DFT results

trigonal SnCuIn$_{2}$ [P3m1] by SevenNet-l3i5 (machine-learned potential) (remark: doubtful: it relaxed to a cell whose proportions differ from the given one's by over 8%) -> cell volume 94.65 Å³, number of atoms in the cell 4
triclinic BaSc$_{2}$Se$_{4}$O$_{12}$ [P-1] by r²SCAN -> cell volume (19 atoms) 301.5 Å³
tetragonal YNbO4 [I41/a] by GGA-PBEsol -> cell volume 290.7 Å³, number of formula units Z 4
Ba3LaS4 [P2/c] by PET-MAD-S 1.6 (machine-learned potential) -> cell volume (16 atoms) 489.9 Å³
monoclinic Al$_{3}$BP$_{4}$ [Cm] by r²SCAN -> cell volume (Z = 2) 290.0 Å³, volume per atom 18.12 Å³
tetragonal Sc$_{2}$Sb [P4/nmm] by r²SCAN -> cell volume 139.7 Å³, number of atoms in the cell 6, volume per atom 23.28 Å³
monoclinic AlPt$_{2}$Ni$_{2}$ [C2/m] by GGA-PBEsol -> cell volume 128.7 Å³, number of formula units Z 2, volume per atom 12.87 Å³
cubic Al$_{4}$YLa$_{3}$O$_{12}$ [Im-3m] by r2SCAN+D3(BJ)-ATM -> cell volume 423.0 Å³, number of atoms in the cell 40